Computed values

Q: What does DFT-r2SCAN give for the (011) surface plane of orthorhombic AsGaO4 (C2221)?
A: The surface energy is 0.8 J/m2.

Task: estimate the DFT-r2SCAN result for the (201) surface plane of monoclinic Hf5N5Sc (C2/m).
Answer: surface energy 2.1 J/m2

Task: estimate the DFT-r2SCAN result for the (0001) surface plane of hexagonal CsS6TaTi2 (P-6c2).
Answer: surface energy 0.2 J/m2

Task: estimate the DFT-PBEsol result for the (11-20) surface plane of trigonal Al2CoCuNi (P3m1) (7.8 Å thick film).
Answer: surface energy 1.8 J/m2

Task: estimate the r²SCAN+rVV10 result for the (112) surface of In2AsP (P-4m2).
Answer: surface energy 0.8 J/m2

Task: estimate the DFT-r2SCAN result for the (10-10) surface plane of hexagonal AlPd2Y (P63/mmc) (outermost layer half a layer of Al, subsurface YPd2).
Answer: surface energy 1.6 J/m2

Q: What does DFT-r2SCAN give for the (100) surface of Nb2WB2 (P4/mbm)?
A: The surface energy is 3.8 J/m2.

Task: estimate the DFT-r2SCAN result for the (111) surface plane of orthorhombic GaGe3Ti2 (Amm2).
Answer: surface energy 1.4 J/m2